Calculated properties

Calculations on Au₆Mg₅Sc (No. 71) with DFT-r2SCAN yield a shortest Mg–Au bond length of 2.84 Å and a shortest Sc–Au bond length of 2.85 Å. With r2SCAN+rVV10, we obtain for InSbSe₃ (No. 36) a shortest Sb–Se bond length of 2.68 Å and a shortest In–Se bond length of 2.71 Å. Calculations on Y5Rh5Ga (Cmcm) with DFT-r2SCAN yield a shortest Rh–Ga bond length of 2.49 Å, a minimum Rh–Rh interatomic distance of 2.68 Å and a shortest Y–Rh bond length of 2.81 Å. Calculations on PS₂SbY₄ (No. 10) with DFT-r2SCAN yield a shortest Y–S bond length of 2.78 Å, a shortest Y–P bond length of 2.83 Å and a shortest Y–Sb bond length of 2.96 Å. Calculations on Ca₂PPd₆ (No. 12) with DFT-r2SCAN yield a shortest Pd–P bond length of 2.31 Å and a shortest Ca–Pd bond length of 2.91 Å. Calculations on BaMnS₂ (No. 129) with r2SCAN+rVV10 yield a shortest Mn–S bond length of 2.34 Å and a shortest Ba–S bond length of 3.09 Å. With DFT-r2SCAN, we obtain for BaN₄O₄Si₄Sr (No. 1) a shortest Si–O bond length of 1.61 Å, a shortest Si–N bond length of 1.73 Å, a shortest Sr–O bond length of 2.51 Å and a shortest Ba–O bond length of 2.59 Å. Calculations on Ge₂LaNbTi (No. 119) with DFT-r2SCAN yield a minimum Ge–Ge interatomic distance of 2.67 Å, a shortest Nb–Ge bond length of 2.68 Å, a shortest Ti–Ge bond length of 2.68 Å and a shortest La–Ge bond length of 3.21 Å. Calculations on Mn₃RhSc₂ (No. 194) with DFT-r2SCAN yield a minimum Mn–Mn interatomic distance of 2.56 Å, a shortest Mn–Rh bond length of 2.62 Å and a shortest Sc–Rh bond length of 3.03 Å. Calculations on KCuHF6 (P1) with DFT-r2SCAN yield a shortest H–F bond length of 1.07 Å, a shortest Cu–F bond length of 1.76 Å and a shortest K–F bond length of 2.67 Å. Calculations on Al₃MnTi₂ (No. 194) with DFT-r2SCAN yield a minimum Al–Al interatomic distance of 2.53 Å, a shortest Mn–Al bond length of 2.54 Å and a shortest Ti–Al bond length of 2.92 Å. Calculations on Ba₅Ca₂Sr₅ (No. 12) with DFT-r2SCAN yield a shortest Sr–Ca bond length of 4.14 Å, a shortest Ba–Sr bond length of 4.15 Å and a minimum Ba–Ba interatomic distance of 4.17 Å. With DFT-r2SCAN, we obtain for Nb₃RhS₆ (No. 182) a shortest Rh–S bond length of 2.41 Å and a shortest Nb–S bond length of 2.46 Å. Calculations on Hg3CdCl8 (R-3m) with r2SCAN+rVV10 yield a shortest Cd–Cl bond length of 2.64 Å and a shortest Hg–Cl bond length of 2.68 Å. With r2SCAN+U, we obtain for MgMnGe2O6 (C2/c) a shortest Ge–O bond length of 1.71 Å, a shortest Mg–O bond length of 2.01 Å and a shortest Mn–O bond length of 2.12 Å. Calculations on Br₅CaGeTl (No. 15) with r2SCAN+rVV10 yield a shortest Ge–Br bond length of 2.55 Å, a shortest Ca–Br bond length of 2.85 Å and a shortest Tl–Br bond length of 3.22 Å.